Computed values

Calculations on Fe1 Na1 Ni1 O3 [P2₁/m] with r²SCAN yield a density of 5.12 g cm⁻³, an energy relative to competing phases of 35 meV per atom and a crystal binding energy relative to isolated atoms of 4.70 eV/atom.
With r2SCAN+U, we obtain for potassium manganese chloride [Pnma] a density of 2.67 g cm⁻³ and an energy relative to competing phases of 5 meV per atom. Experimentally, KMnCl3 (tetragonal perovskite) has a density of 2.67 g/cm³ (flotation in toluene).
Calculations on Ga8 Pa3 Tc3 [Immm] with r²SCAN yield a density of 10.12 g cm⁻³, an energy relative to competing phases of 33 meV per atom, a crystal binding energy relative to isolated atoms of 4.76 eV/atom and a D(E_F) of 0.50 per eV per atom.
With r2SCAN+U, we obtain for Fe2 Na1 O6 Tl1 [P2₁] a density of 6.82 g cm⁻³.
Calculations on In1 Rh2 Ta1 [Fm-3m] with r²SCAN yield a density of 12.90 g cm⁻³, a crystal binding energy relative to isolated atoms of 5.78 eV/atom and a D(E_F) of 1.00 per eV per atom.
Calculations on Mn1 O5 V4 [P-1] with r2SCAN+U yield a density of 5.51 g cm⁻³ and an energy relative to competing phases of 32 meV per atom.
Calculations on O4 U1 Y1 [I4₁/amd] with r²SCAN yield a density of 8.56 g cm⁻³, an energy relative to competing phases of 25 meV per atom and a crystal binding energy relative to isolated atoms of 7.25 eV/atom.
Calculations on calcium bromide chloride [Pnma] with r2SCAN+rVV10 yield a density of 3.14 g cm⁻³ and a crystal binding energy relative to isolated atoms of 4.21 eV/atom.
With r²SCAN, we obtain for B1 Mn1 W1 [Pnma] a density of 12.99 g cm⁻³, an energy relative to competing phases of 4 meV per atom, a crystal binding energy relative to isolated atoms of 6.15 eV/atom and a D(E_F) of 0.30 per eV per atom.
With r2SCAN+rVV10, we obtain for Cs1 K1 Pt1 [P6₃/mmc] a density of 6.30 g cm⁻³ and a crystal binding energy relative to isolated atoms of 2.64 eV/atom.
Calculations on NaMgBi [P4/nmm] with PBE yield a density of 4.80 g cm⁻³ and a crystal binding energy relative to isolated atoms of 2.12 eV/atom.
Calculations on Ta2 Tc1 Ti1 [F-43m] with r2SCAN+rVV10 yield a density of 12.95 g cm⁻³, an energy relative to competing phases of 162 meV per atom, a crystal binding energy relative to isolated atoms of 7.23 eV/atom and a D(E_F) of 1.20 per eV per atom.
With r²SCAN, we obtain for Ca3RhO6 [R-3c] a density of 4.02 g cm⁻³, an energy relative to competing phases of 53 meV per atom and a crystal binding energy relative to isolated atoms of 5.09 eV/atom.
With r²SCAN, we obtain for β-silver aluminate a density of 5.44 g cm⁻³, an energy relative to competing phases of 83 meV per atom and a crystal binding energy relative to isolated atoms of 5.14 eV/atom.
With r2SCAN+U, we obtain for double perovskite Ca₂CrMoO₆ a density of 4.77 g cm⁻³.
With r²SCAN, we obtain for Be1 Sc1 Si2 Ti1 [P4/mbm] a density of 3.51 g cm⁻³, a crystal binding energy relative to isolated atoms of 4.93 eV/atom and a D(E_F) of 0.27 per eV per atom.